According to r2SCAN+SOC, FrKAg2Te2 in P-3m1 has an orientationally averaged effective hole mass (harmonic average) of 0.145 m₀. According to PBEsol, K2NaLiTe2 in No. 115 (remark: doubtful) has an orientationally averaged effective hole mass (harmonic average) of 0.652 m₀. According to WC, YLuO3 in R-3c has an orientationally averaged effective hole mass (harmonic average) of 0.843 m₀. According to vdW-DF-C09, YAlCO in No. 166 has an orientationally averaged effective hole mass (harmonic average) of 0.397 m₀. At the PBEsol level, Ti5Pt4NiGe5 in No. 160 (3 GPa) shows an orientationally averaged effective hole mass (harmonic average) of 0.812 m₀. At the r²SCAN level, keatite (SiO2) (under uniaxial strain of -3% in the [110] direction) (remark: doubtful) shows an orientationally averaged effective hole mass (harmonic average) of 2.794 m₀. At the LDA level, ScIn3O6 in R3 (remark: doubtful) shows an orientationally averaged effective hole mass (harmonic average) of 1.900 m₀. At the r2SCAN+D3(BJ) level, Y2GeBrCl in C2/m (remark: doubtful: the gap is so narrow that the bands may be inverted) shows an orientationally averaged effective hole mass (harmonic average) of 0.567 m₀. According to PBEsol, MgZn3SeTe3 in No. 156 has an orientationally averaged effective hole mass (harmonic average) of 0.242 m₀, a Voigt–Reuss–Hill shear modulus of 19.06 GPa, a Hill-averaged Young's modulus of 50.51 GPa, an elastic stiffness coefficient c11 of 75.06 GPa and an elastic stiffness coefficient c12 of 35.31 GPa. According to SCAN+rVV10, BaB2O3F2 in No. 157 (same cell size and shape as PbB2O3F2) has an orientationally averaged effective hole mass (harmonic average) of 1.863 m₀. According to r²SCAN, Ba3Sr3AsP2Br3 in No. 8 (remark: doubtful) has an orientationally averaged effective hole mass (harmonic average) of 2.665 m₀. According to rev-vdW-DF2, GeAsSe in No. 52 (remark: doubtful) has an orientationally averaged effective hole mass (harmonic average) of 0.786 m₀. According to vdW-DF-cx, Ba2SnSe2S2 in No. 11 (remark: doubtful) has an orientationally averaged effective hole mass (harmonic average) of 0.488 m₀. According to PBEsol, Li2AlCoO4 in No. 10 has an orientationally averaged effective hole mass (harmonic average) of 3.374 m₀, a Voigt–Reuss–Hill shear modulus of 101.1 GPa, a Hill-averaged Young's modulus of 248.4 GPa, a ν_H of 0.228 and a polycrystalline longitudinal sound velocity of 8.195 km/s. At the PBEsol level, Ge2N2O in Imm2 shows an orientationally averaged effective hole mass (harmonic average) of 1.355 m₀. According to GLLB-SC, N in P63/mmc (remark: doubtful) has an orientationally averaged effective hole mass (harmonic average) of 3.986 m₀.